With r2SCAN+rVV10, we obtain for Ge3Si8C (space group P3m1) a calculated VBM–CBM gap of 0.00 eV. With r2SCAN+rVV10, we obtain for CsYZnTe2Se (space group Cmcm) a ΔE(VB1–VB2) of 0.00 eV.